r²SCAN run on Ru₃SmB₂ in No. 191 finished: bulk modulus = 233 GPa
r²SCAN run on Au₃Rb₂ in No. 71 finished: bulk modulus = 37 GPa
r²SCAN run on RhEu₃ in No. 62 finished: bulk modulus = 31 GPa
r²SCAN run on Pt₅Ni in No. 123 finished: bulk modulus = 255 GPa
r2SCAN+rVV10 run on GaBa₂SbS₅ in No. 62 finished: bulk modulus = 34 GPa
GGA-PBEsol run on HfSr₂S₄ in No. 55 finished: bulk modulus = 58 GPa
r²SCAN run on AlMnAu₂ in No. 123 finished: bulk modulus = 133 GPa
r²SCAN run on LiNbO3-type zinc metastannate finished: bulk modulus = 195 GPa
r²SCAN run on BiAgTi₄ in No. 65 finished: bulk modulus = 105 GPa
r²SCAN run on GaPt₆Mg₅ in No. 71 finished: bulk modulus = 148 GPa
r2SCAN+rVV10 run on Pd₂CaBa₃ in No. 12 finished: bulk modulus = 15 GPa
r²SCAN run on Mn3B in Cmcm finished: bulk modulus = 112 GPa